We ran r2SCAN+rVV10 on KEuHgBi [F-43m] and found that its mean electron effective mass is 0.16 m_e.
When the interface between ZrCr2 and zinc telluride (001) is calculated with r²SCAN, the interface energy is 0.37 J/m².
We ran r²SCAN on neutral N_i in IrAg2Zn5 [C2/m, monoclinic] (32-site supercell) and found that its largest shift of a host atom is 0.377 Å.
We ran r²SCAN on Ba2Pd4In3Bi [P-4m2] and found that its mean Bader basin volume (Ba) is 27.0 Å³, its mean Bader basin volume (Pd) is 25.1 Å³, its mean Bader basin volume (In) is 23.0 Å³ and its mean Bader basin volume (Bi) is 28.7 Å³.
When CsTl(SO4)2 [P-3, trigonal] is calculated with r²SCAN, the formation energy is -1.52 eV/atom.
We ran r²SCAN on TaNb3(PO4)6 [R3, rhombohedral] and found that its electron density of states mass is 10 m_e, its effective density of conduction states at 300 K is 8.5e+20 per cm³, its distance to the next conduction band of its spin is 0.00 eV, its distance to the conduction bottom of the other spin is 0.31 eV, its hole mass is 18 m_e and its hole density of states mass is 7.2 m_e.
We ran r2SCAN+rVV10 with HSE06 band edges on a film of face-centered cubic palladium (111) on orthorhombic Ag2BaSnSe4 (010) (remark: this method failed a lab check: a barrier's change between two metals on one substrate) and found that its electron barrier is 0.906 eV and its hole barrier is -0.0329 eV.
We ran LDA on CaCuO2 [P4/mmm] (-0.75% uniaxial strain along [110]) and found that its volume is 11.0 Å³/atom.
We ran HSE06 on LaY3O6(110) surface [Ia-3, cubic] (top layer O, then YO, O and 2 La, from the bulk band edges) and found that its surface ionization energy is 5.23 eV.
When C16H12N2OS [P-1, triclinic] is calculated with r2SCAN+rVV10, the mean Bader basin volume (C) is 10.6 Å³, the mean Bader basin volume (H) is 6.3 Å³, the mean Bader basin volume (O) is 17.6 Å³, the mean Bader basin volume (N) is 14.0 Å³ and the mean Bader basin volume (S) is 26.3 Å³.
When Ca8Mg2Ir [C2/m, monoclinic] is calculated with r²SCAN, the resistivity times mean free path along worst axis is 26.9 ×10⁻¹⁶ Ω m².
When CaMg2Au2Ga2 [R-3m] is calculated with r²SCAN, the states at Fermi level with spin-orbit coupling is 0.36 per eV per atom.
When Li2CeMoO4 [I-4m2] is calculated with r2SCAN+U, the density is 5.25 g/cm³.
We ran r²SCAN on CoNiZnSn [F-43m] and found that its colour CIELAB (L*) is 74, its colour CIELAB (a*) is -5, its colour CIELAB (b*) is 0.00 and its colour CIELAB (C*) is 5.
When CsRbFe2I8 [C2/m, monoclinic] is calculated with r2SCAN+U+rVV10, the Curie Weiss temperature is -107 K.
In the lab, CuWO4 (P-1) shows a bulk modulus of 139 GPa. When triclinic CuWO4 [P-1, triclinic] is calculated with B3LYP, Reuss's bound, as under hydrostatic pressure, the bulk modulus is 40 GPa.
When Ti3Pd4Sn [Pmma] is calculated with r²SCAN, the electrons per atom (filled shells, Ti 3d) is 2.8, the band centre from the Fermi level (filled shells, Ti 3d) is -1.95 eV, the electrons per atom (filled shells, Pd 4d) is 9.3, the band centre from the Fermi level (filled shells, Pd 4d) is -3.88 eV, the electrons per atom (filled shells, Sn 5s) is 1.3 and the band centre from the Fermi level (filled shells, Sn 5s) is -8.51 eV.
We ran r²SCAN on PtAu2Zn [P4mm, tetragonal] and found that its interband ε2 (0.5 eV) is 39, its interband ε2 (0.75 eV) is 37, its interband ε2 (1 eV) is 28, its interband ε2 (1.25 eV) is 25, its interband ε2 (1.5 eV) is 14 and its interband ε2 (2 eV) is 10.
We ran HSE06 on cubic Zr3N4 ((001) biaxial strain, ε = -2%) and found that its lowest optical phonon at the zone centre (negative if imaginary) is 143.1 cm⁻¹.
When CoMn2VO6 [R3, rhombohedral] is calculated with GGA-PBEsol (remark: doubtful), the lowest optical phonon at the zone centre (negative if imaginary) is 167.2 cm⁻¹.
When Mg2GaCr3S8 [R-3m] (at 600 K) is calculated with r²SCAN, the lattice thermal conductivity (a) is 5.2 W/(m K), the lattice thermal conductivity (b) is 5.2 W/(m K) and the lattice thermal conductivity (c) is 4.8 W/(m K).
When Sr21Sm2O24 [P2/m, monoclinic] (elements: metals) is calculated with r²SCAN, the energy of the cheapest swap of two unlike atoms is 0.10 eV.
When In5As4Sb [I-4m2, tetragonal] is calculated with GFN1-xTB (tight binding), the lowest optical phonon at the zone centre (negative if imaginary) is -27.34 cm⁻¹.
When Ti4AlC2Sb [P-6m2, hexagonal] is calculated with r²SCAN, the reflectance (450 nm) is 39 %, the reflectance (550 nm) is 48 %, the reflectance (633 nm) is 52 % and the reflectance (650 nm) is 54 %.
When NbPdPt [Pmmm, orthorhombic] is calculated with r²SCAN, the mean Bader basin volume (Nb) is 12.9 Å³, the mean Bader basin volume (Pd) is 15.9 Å³ and the mean Bader basin volume (Pt) is 18.3 Å³.
We ran r2SCAN+rVV10 on K2Cd3Br8 [C2/m, monoclinic] and found that its formation energy is -1.32 eV/atom.
We ran r2SCAN+rVV10 on anti-ThCr2Si2-type La2BiO2 (101)/α-CaF2 (110) (remark: this method failed a lab check: work of separation) and found that its work of separation is 0.58 J/m².
We ran Boltzmann equation in the hybrid HSE06, with Ta's mass set to 48 on anosovite-type Ta3N5 (temperature: 300, mass of: Ta, mass: 48.0) and found that its mean lattice thermal conductivity at 300 K by the Boltzmann equation in HSE06, with one element's mass changed is 17.98 W/(m K), its lattice thermal conductivity in its best direction at 300 K by the Boltzmann equation in HSE06, with one element's mass changed is 19.39 W/(m K), its lattice thermal conductivity in its worst direction at 300 K by the Boltzmann equation in HSE06, with one element's mass changed is 15.65 W/(m K), its ratio of the best direction's lattice thermal conductivity to the worst's at 300 K by the Boltzmann equation in HSE06, with one element's mass changed is 1.24, its mean lattice thermal conductivity with one isotope of each element at 300 K by the Boltzmann equation in HSE06, with one element's mass changed is 17.99 W/(m K) and its mean width of the phonons, as a share of their frequency, at 300 K by the Boltzmann equation in HSE06, with one element's mass changed is 1.80 %.
When HgNiPaSe3 [P-1, triclinic] is calculated with r2SCAN+rVV10 shifted to the HSE06 gap, the calculated onset above band gap is 0.05 eV, the onset of direct absorption at 10 per μm is 1.28 eV, the direct absorption at 589 nm is 25 per μm and the efficiency of an ideal solar cell 0.5 μm thick by direct absorption is 31.2 %.
When Ag2GeSSe2 [Cmc21, orthorhombic] is calculated with r²SCAN, the volume is 24.4 Å³/atom.
We ran PET-OMat-S (machine-learned potential) on BAlPSb [I212121] and found that its bulk modulus is 83 GPa.
We ran r²SCAN on Ru2MnSi [P4/mmm, tetragonal] and found that its quadrupole coupling size (Mn) is 15.3 MHz, its highest NQR line (Mn) is 4.59 MHz, its field gradient Vzz (Si) is 1.75 ×10²¹ V/m² and its field gradient's asymmetry (Si) is 0.00.